Calculated properties

DFT-HSE06 run on ordered Hf0.2Ti0.8W [P4/mmm] finished: unit cell volume = 163.7 Å³, number of atoms in the cell = 10
DFT-r2SCAN run on Ca2Pd2Al [Immm] finished: unit cell volume (10 atoms) = 217.5 Å³, volume per atom = 21.75 Å³
DFT (LDA) run on hcp Ca [P63/mmc] finished: unit cell volume = 75.48 Å³, number of atoms in the cell = 2
DFT-r2SCAN run on Fe4Rh5Zn [P4/mmm] finished: cell volume = 133.9 Å³, number of formula units Z = 1
DFT-HSE06 run on CoNiP [P4/nmm] finished: cell volume (6 atoms) = 64.66 Å³
DFT-HSE06 run on GaOF [Pmn2_1] finished: volume of the unit cell = 63.24 Å³, number of atoms in the cell = 6
MACE-MPA-0+D3(BJ) (machine-learned potential) run on rock-salt CaTe [Fm-3m] finished: unit cell volume = 248.9 Å³, number of atoms in the cell = 8
r2SCAN+rVV10 run on Cu2IO6 [C2/m] finished: unit-cell volume = 211.1 Å³, number of formula units Z = 2
DFT-r2SCAN run on Rb5ScO4 [Pmmn] finished: unit cell volume = 472.2 Å³, number of atoms in the cell = 20
DFT-HSE06 run on Hf2Ti2BiSb [I4mm] finished: cell volume V (Z = 2) = 247.2 Å³
DFT-PBE run on LuRu5 [P6/mmm] finished: cell volume V (Z = 1) = 100.1 Å³
DFT-HSE06 run on K2Li2PbO4 [C2/m] finished: unit cell volume = 243.3 Å³, number of formula units Z = 2
r2SCAN+U run on MnCrTeO6 [C2/c] finished: unit cell volume = 386.3 Å³, number of formula units Z = 4, volume per atom = 10.73 Å³
PET-OMat-S+D3(BJ) (machine-learned potential) run on Bi2Sb2S3Se3 [Cm] finished: cell volume V (20 atoms) = 522.3 Å³, volume per atom = 26.11 Å³
PET-OMat-S (machine-learned potential) run on MnCoAs [P4/nmm] finished: unit cell volume (Z = 2) = 79.90 Å³
r2SCAN+U run on NaNiGaF6 [P312] finished: unit cell volume (9 atoms) = 111.2 Å³, volume per atom = 12.36 Å³